Simulation summary

YRu6P4 (P-6m2) by r²SCAN -> DOS at EF 0.38 per eV per atom
Ba2Mg2Ag (C2/c) by r²SCAN -> DOS at EF 0.87 per eV per atom
Cs2RbAgCl5 (Cmc21) by r²SCAN+rVV10 -> DOS at EF 0.35 per eV per atom
LaCu4Ga (Cmmm) by r²SCAN -> DOS at EF 0.48 per eV per atom
TiCu2Zn (P4/mmm) by r²SCAN -> DOS at EF 0.54 per eV per atom
Nb5In2 (C2/m) by r²SCAN -> DOS at EF 0.88 per eV per atom
Sr2Au4In3Ga (P-4m2) by r²SCAN -> DOS at EF 0.43 per eV per atom
MgAg6Zn2 (C2/c) by r²SCAN -> DOS at EF 0.26 per eV per atom
MgNi5Ga4 (P4/mmm) by r²SCAN -> DOS at EF 0.48 per eV per atom
Mn4CrSe8 (R-3m) by r²SCAN -> DOS at EF 0.30 per eV per atom
Y3Ir2Ge4 (C2/m) by r²SCAN -> DOS at EF 0.25 per eV per atom
La6As3Se2S (C2/m) by r²SCAN+rVV10 -> DOS at EF 0.39 per eV per atom
Zr2Nb3W (R-3m) by r²SCAN -> DOS at EF 1.53 per eV per atom
Y2Ni4PdGa3 (P-4m2) by r²SCAN -> DOS at EF 0.48 per eV per atom
Zr3Mn4Ge4 (Immm) by r²SCAN -> DOS at EF 0.46 per eV per atom
YAuGa3 (I-4m2) by r²SCAN -> DOS at EF 0.18 per eV per atom